Crystal; Space group; Case; Theory; Computed bandgap energy [eV]
Hg₂PCl₂; #12; -; HSE06; 2.56
Sn2Cu; C2/c; -; HSE06; 0.00
ZrCrSb; #62; [010] axis strained uniaxially by +1.6%; HSE06; 0.00
Sr₃CuNb₂O₉; #12; -; HSE06; 3.92